DFT results

1. V2(SO4)3 (C2/c): HSE06 hybrid DFT calculated bandgap 2.95 eV